First-principles data

## HfMoO7Te [P3]
r²SCAN+D4 results
density: 4.67 g/cm³
energy above competing phases: 37 meV/atom

## NiMnCrO4 [Imma]
r²SCAN+U results
density: 5.24 g/cm³
states at Fermi level: 0.067 per eV per atom

## yttrium oxycyanamide [P-3m1]
r2SCAN results
density: 4.26 g/cm³
energy above competing phases: -66 meV/atom
cohesive energy: 6.84 eV/atom

## BiSmTe [P4/nmm]
r²SCAN+rVV10 results
density: 8.86 g/cm³
energy above competing phases: -63 meV/atom
states at Fermi level: 0.14 per eV per atom

## Sr2SbI [P63/mmc]
r²SCAN+rVV10 results
density: 4.44 g/cm³
energy above competing phases: 21 meV/atom
cohesive energy: 3.60 eV/atom

## Bi2Au3K3 [P-3m1]
r²SCAN+rVV10 results
density: 6.11 g/cm³
energy above competing phases: 57 meV/atom
cohesive energy: 2.76 eV/atom

## RuPdP [F-43m]
r2SCAN results
density: 9.23 g/cm³
energy above competing phases: -10 meV/atom
cohesive energy: 5.12 eV/atom
states at Fermi level: 0.37 per eV per atom

## V3MnO5 [P-1]
r²SCAN+U results
density: 4.91 g/cm³
states at Fermi level: 0.202 per eV per atom